Computed values

Ga₈P₄As₃Sb (P3m1, no. 156) by PET-OMAD-S (machine-learned potential) → conventional cell volume 352.0 Å³, number of formula units Z 1, volume per atom 22.00 Å³
Ra₂CoSi₂O₇ (C2/c, no. 15) by r2SCAN+U → conventional cell volume 753.6 Å³, number of formula units Z 4
FeB (Cmcm) by PET-OMat-S (machine-learned potential) → conventional cell volume 63.74 Å³, number of atoms in the cell 8, volume per atom 7.967 Å³
Fr2MnCl6 (Fm-3m) by GGA-PBEsol → conventional cell volume 1092 Å³, number of atoms in the cell 36, volume per atom 30.33 Å³